Calculated properties

HfSeS (space group P-3m1), 4 + 4 superlattice / PBE+D3(BJ) / average volume per atom: 23 Å3/atom
PtAg (space group No. 164) / EAM (force field) / average volume per atom: 16 Å3/atom